DFT results

Formula & Space group & Theory & Remark & Net moment per formula unit [μB] \\
\hline
HfVCr$_{2}$N$_{2}$ & Amm2 & DFT-r2SCAN & doubtful; another spin order may be lower & 2.75 \\
FeCoB$_{2}$ & Amm2 & WC & other calculations of this phase find no net moment & 0.78 \\